Compound; Symmetry; Method; Net moment [μB/formula unit]
Ni5GeSi; P6_3cm, No. 185; r²SCAN; 0.00